Calculated properties

Task: estimate the r²SCAN+rVV10 result for germanium triphosphide (GeP3) (R-3m, no. 166).
Answer: bulk modulus 57 GPa

Q: What does DFT (r2SCAN) give for LaVMn2 (P3, no. 143)?
A: The formation energy is -0.07 eV per atom.

Q: What does optB88-vdW give for HfZrIn (P4/nmm, no. 129)?
A: The volume is 23.1 Å³ per atom.

Q: What does r²SCAN+rVV10 with HSE06 band edges give for interstitial H in Rb3Pr3P4S16 (P-1)?
A: The zero phonon line (hole capture at charge -1) is 1.75 eV and the relaxation energy (hole capture at charge -1) is 1.34 eV.

Q: What does DFT (r2SCAN) give for BaIr2P2 (C2/c, no. 15)?
A: The colour CIELAB (L*) is 71, the colour CIELAB (a*) is 4, the colour CIELAB (b*) is 5 and the colour CIELAB (C*) is 6.

Task: estimate the DFT (r2SCAN) result for the (011) surface of ZnB3O4(OH)3 (P21/c) (ending in H (out of ZnH) over half a plane of H, O, Zn (out of ZnH) and BO2H).
Answer: surface energy 0.65 J/m²

Q: What does DFT (r2SCAN) give for PbTaO3F (P21/c, no. 14)?
A: The formation energy is -2.67 eV per atom.

Q: What does DFT (r2SCAN) give for ScPdAl (Pnma, no. 62)?
A: The colour CIELAB (L*) is 80, the colour CIELAB (a*) is -1, the colour CIELAB (b*) is 6 and the colour CIELAB (C*) is 7.

Task: estimate the DFT (r2SCAN) result for Sc4RuPd2Sn (R-3m, no. 166).
Answer: formation energy -0.78 eV per atom

Q: What does r²SCAN with HSE06 band edges give for a vacancy on the lanthanum sublattice (VLa) in double perovskite La2ZnPtO6 (remark: further charges may be stable)?
A: The zero phonon line (electron capture at charge -2) is 2.46 eV, the relaxation energy (electron capture at charge -2) is 0.68 eV, the mean phonon energy (electron capture at charge -2) is 60 meV, the lower bound on the Huang Rhys factor (electron capture at charge -2) is 11.5, the classical barrier to nonradiative capture (electron capture at charge -2) is 1.16 eV and the emission peak if radiative (electron capture at charge -2) is 1.78 eV.

Q: What does r²SCAN+rVV10 give for non-crystalline Hf0.76Ge0.24O2 (remark: a learned potential made the glass; this method failed its lab check; its conductivities tend to be low)?
A: The Allen-Feldman thermal conductivity at 300 K is 0.726 W/(m K) and the thermal diffusivity at 300 K is 0.303 mm²/s.

Task: estimate the DFT (r2SCAN) result for Na3PbIn3O8 (R-3m, no. 166).
Answer: field gradient Vzz (In) 5.83 ×10²¹ V/m², field gradient's asymmetry (In) 0.02, quadrupole coupling size (In) 109 MHz and highest NQR line (In) 18.1 MHz